Calculated properties

At the r²SCAN level, TiAlCo2 (space group P4/mmm) (remark: another spin order may be lower) shows a magnetic moment per formula unit of 1.02 μB.
At the HSE06 level, Fe2Pd8Ag (space group C2/m) shows a total magnetic moment of 9.30 μB per formula unit.
According to r²SCAN, Sc2MgB6 (space group Pbam) has a total spin moment of 0.00 μB/formula unit.
At the r²SCAN level, TlSiTe3 (space group R-3) shows a total magnetic moment of 0.00 μB/formula unit.
According to r²SCAN, CsNa2CoF5 (space group P4/mbm) (remark: another spin order may be lower) has a total spin moment of 3.00 μB per formula unit.
According to r²SCAN, K2TaSbO6 (space group Imma) has a total magnetic moment of 0.00 μB per formula unit.
At the r²SCAN level, AlRhZrO5 (space group P2_1/c) shows a total magnetic moment of 0.00 μB per formula unit.
At the r²SCAN+rVV10 level, KAcPo2 (space group P-3m1) shows a net moment per formula unit of 0.00 μB.
According to r²SCAN, MnPt12Ga3 (space group P4/mmm) has a net moment of 0.00 μB/formula unit.
At the r²SCAN level, CuSiF6 (space group P-1) shows a total spin moment of 1.00 μB per formula unit.
At the GGA-PBEsol level, WFe2AuN (space group P4/mmm) (remark: not the ground state) shows a magnetic moment of 4.69 μB/formula unit.
According to r²SCAN, RbNaBe2F6 (space group Immm) has a total magnetic moment of 0.00 μB/formula unit.